Calculated properties

[DFT-PBEsol] Fe₅RhPd₂ (I4/mmm, No. 139) (remark: another spin order may be lower): net moment = 15.35 μB/formula unit
[DFT (r2SCAN)] TiCu2 (I4/mmm): net magnetic moment = 0.00 μB per formula unit
[DFT (r2SCAN)] GdInBi (Cmcm, No. 63): magnetic moment = 0.00 μB/formula unit
[r2SCAN+rVV10] Er2NiRhAs2 (P-6m2) (remark: 4f moments left out): magnetic moment per formula unit = 0.00 μB
[DFT-PBEsol] Fe2ZrSn2 (I4/mmm) (remark: another spin order may be lower): net moment per formula unit = 5.10 μB
[r2SCAN+U] AlRuVO₅ (P2/c, No. 13): total magnetic moment = 0.00 μB per formula unit
[DFT (r2SCAN)] Sr₂CdO₂Cl₂ (C2/m, No. 12): net magnetisation = 0.00 μB per formula unit
[r2SCAN+rVV10] LuPt₂Cu₃ (P6/mmm, No. 191): total spin moment per formula unit = 0.00 μB
[DFT-PBEsol] Nd₂FeIrO₆ (P4/mmm, No. 123) (remark: another spin order may be lower): total magnetic moment = 10.07 μB per formula unit
[DFT (r2SCAN)] MgMnCr₄Se₈ (F-43m, No. 216): total spin moment = 17.00 μB per formula unit
[r2SCAN+U] La5FeRe3O16 (P-1): net magnetic moment = 2.0 μB per formula unit
[r2SCANh] Be7Ge8SiP16 (P-4): net moment = 0.00 μB/formula unit
[DFT-PBE] Y₄Ni₉Ge₅ (R-3m, No. 166): magnetic moment per formula unit = 0.00 μB
[r2SCAN+U+rVV10] ZnMn3O7 (R-3): total spin moment per formula unit = 9.00 μB
[DFT (r2SCAN)] LaGeSb (Cmcm, No. 63): total spin moment = 0.00 μB per formula unit
[DFT (r2SCAN)] RbY(SeO₃)₂ (Pnma, No. 62): total spin moment = 0.00 μB per formula unit